Computed values

When BiO₃Ti (space group Pm3̄m) is calculated with PET-OMat-S (machine-learned potential), the unit-cell volume is 62.33 Å³ and the number of atoms in the cell is 5.

When titanium(IV) sulfide (space group P2₁/c) is calculated with r²SCAN, the unit-cell volume is 215.1 Å³ and the number of atoms in the cell is 12.

When AsGaInP (space group Pmm2) is calculated with PBEsol, the unit-cell volume is 95.80 Å³ and the number of formula units Z is 1.

We ran PBEsol on Ge₅Pb₂Si₃ (space group Imm2) and found that its unit-cell volume is 495.7 Å³ and its number of atoms in the cell is 20.

When FeGe₂Y (space group Cmcm) is calculated with HSE06, the unit-cell volume (Z = 4) is 282.0 Å³ and the volume per atom is 17.62 Å³.

We ran r²SCAN on Co₄GaTi₃ (space group R3̄m) and found that its unit-cell volume (hexagonal axes) is 307.0 Å³, its number of formula units Z is 3 and its volume per atom is 12.79 Å³.

When B₆CeFeMn (space group C2/m) is calculated with r²SCAN, the unit-cell volume (Z = 4) is 329.8 Å³ and the volume per atom is 9.160 Å³.

We ran PBEsol on MnP-type zirconium monotelluride and found that its unit-cell volume is 189.9 Å³, its number of formula units Z is 4 and its volume per atom is 23.73 Å³.